Ag$_{2}$HfWO$_{6}$ (R-3) by DFT (PBEsol) -> volume of the conventional unit cell (hexagonal axes, 30 atoms) 362.5 Å³, volume per atom 12.08 Å³
orthorhombic HoFeO$_{3}$ by hybrid DFT (HSE06) -> volume of the conventional unit cell (Z = 4) 221.8 Å³
HfGe (P-3m1) by DFT (PBE) -> volume of the conventional unit cell 81.90 Å³, number of formula units Z 2
BaCaPdGa (R3m) by DFT (r2SCAN) -> volume of the conventional unit cell (hexagonal axes) 399.9 Å³, number of atoms in the cell 12
PrV3Cr (Pbcm) by DFT (PBE) -> volume of the conventional unit cell 368.4 Å³, number of atoms in the cell 20
Ba$_{2}$AlTaO$_{6}$ (Fm-3m) by DFT (r2SCAN) -> volume of the conventional unit cell (40 atoms) 506.8 Å³, volume per atom 12.67 Å³
Hf$_{4}$Sn$_{2}$CN (P-3m1) by DFT (PBEsol) -> volume of the conventional unit cell 133.0 Å³, number of formula units Z 1, volume per atom 16.63 Å³
Nb$_{2}$PdPt$_{5}$ (C222) by DFT (r2SCAN) -> volume of the conventional unit cell 249.3 Å³, number of atoms in the cell 16, volume per atom 15.58 Å³